Computed values

Crystal; Symmetry; Theory; Average nearest-neighbor distance at the 6-coordinate Sn site [Å]
Sn3SSe5; Cm; r2SCAN+rVV10; 2.692